When undoped InP (F-43m) is measured, the band gap is 1.42 eV. We ran r2SCAN+rVV10 on Fe at the In position (Fe_{In}) in ZB indium monophosphide (1-in-16 replacement) and found that its calculated max. energy gap near EF is 0.560 eV and its calculated gap between the highest occupied and lowest unoccupied levels is 0.560 eV.

When tetragonal NiAl5 [I4/mcm] is calculated with SevenNet-l3i5 (machine-learned potential), the compression modulus is 98 GPa.

When the HoMg(100) (Pm-3m)/NiSi(001) (Pnma) interface is calculated with r2SCAN+rVV10, the separation work is 3.67 J/m², the shortest film–substrate distance is 2.63 Å and the CPD is -1.75 eV.

We ran r²SCAN on hexagonal AuNiSn [P-62m] (+0.8% (11-20) biaxial strain) and found that its D(E) averaged from about 0.2 eV below to about 0.2 eV above EF is 0.559 states/eV per atom, its strain energy Es is 0.091 meV atom⁻¹ and its avg. in-plane stress (+ = tension) is 0.130 GPa.

When orthorhombic InGa6P7 [Imm2] (+2.4% (001) biaxial strain) is calculated with LDA, the calculated smallest direct gap is 1.011 eV.

When AlGaAs2(001) covered by CoSi2 is calculated with r2SCAN with HSE06 band edges (remark: this method failed a lab check: a barrier's change between two contacts on one III–V crystal; this method failed a lab check: a barrier's change between two nitrides or other such compounds on Si or Ge), the Schottky barrier height for electrons is 1.00 eV and the Schottky barrier height for holes is 0.735 eV.

We ran r²SCAN on orthorhombic SrAl [Pmmn] and found that its Sr 4d projected DOS at the Fermi level (states/eV per Sr atom) is 0.46 and its Al 3p projected DOS at the Fermi level (states/eV per Al atom) is 0.26.

When Hg vacancy in HgCdO2 [C2/m] is calculated with r2SCAN with HSE06 band edges (remark: The perfect crystal gains by a distortion that a defect or a carrier set off in another calculation, so it is probably unstable at 0 K, and these numbers are for the undistorted form), the no-phonon line energy for electron trapping by the defect in charge state +2 is 1.42 eV.

We ran r²SCAN on rhombohedral Hf3TaC2N2 [R-3m] and found that its calculated electronic band gap is 0.00 eV.

When Mn5Si3-type Y5Si3 is calculated with PBE+D3, the formation energy from the elements is -0.78 eV atom⁻¹.

We ran r²SCAN on BaSrBi2O2S3 [Cm] and found that its wavenumber of the lowest-lying optical phonon at the Brillouin zone centre (negative if imaginary) is 45.57 1/cm.

We ran r²SCAN on orthorhombic Ti3InO [Cmcm] and found that its formation energy from the elements is -1.27 eV atom⁻¹.

We ran r2SCAN+U on the (010) surface of CaFeO(AsO4) [P212121] and found that its surface ionization energy is 7.40 eV.

When trigonal YAlTeO6 [P312] (temperature: 300) is calculated with r²SCAN, the c-axis lattice thermal conductivity at 300 K from the Boltzmann transport equation with r2SCAN is 10.94 W/(m·K).

We ran r²SCAN on Mg2Cu3Ga4 [Fmmm] and found that its formation energy from the elements is -0.15 eV atom⁻¹.

When tetragonal RhPdIn2 [P4/mmm] is calculated with r²SCAN, the Vzz(Rh) is 1.69 ×10²¹ V/m², the quadrupole asymmetry parameter for rhodium is 0.00, the Vzz(Pd) is 1.31 ×10²¹ V/m², the quadrupole asymmetry parameter for palladium is 0.00, the Pd quadrupolar coupling magnitude is 20.9 MHz and the position of the highest-frequency peak in the palladium NQR spectrum is 6.27 MHz.